| Crystal | Symmetry | Functional | Cell volume [Å³] | Number of formula units Z | Volume per atom [Å³] |
|---|---|---|---|---|---|
| Br<sub>6</sub>PbRb<sub>2</sub>Sn | No. 123 | PBE | 418.6 | 1 | 41.86 |